First-principles data

| Formula | Space group | System | Functional | Result |
|---|---|---|---|---|
| PbIn2I8 | C2/m | - | r²SCAN+rVV10 | distance to the convex hull 28 meV/atom; atomisation energy per atom 2.44 eV per atom; density 4.97 g cm⁻³; ΔE$_{f}$ with SOC -0.587 eV per atom |
| strontium calcium selenide SrCa$_{5}$Se$_{6}$ | C2/m | at 600 K | r²SCAN+rVV10 | heat-carrier mean free path (median) 21 nm; median v$_{g}$ of heat-carrying phonons 2.5 km s⁻¹; median lifetime of heat-carrying phonons 7.7 ps |
| Hg0.125Cd0.3125Mg0.5625S0.75Te0.25/InP on InP(110) | - | - | HSE06 + SOC | valence band lineup (Hg$_{0.125}$Cd$_{0.3125}$Mg$_{0.5625}$S$_{0.75}$Te$_{0.25}$ measured from InP) -0.485 eV; computed E$_{g}$(Hg$_{0.125}$Cd$_{0.3125}$Mg$_{0.5625}$S$_{0.75}$Te$_{0.25}$) 1.962 eV; computed E$_{g}$(InP) 1.384 eV |
| GaAl$_{2}$BAs$_{4}$ | P3m1 | on the lattice of GaAl2BP4 | DFT-HSE06 | computed minimum direct band gap 1.021 eV |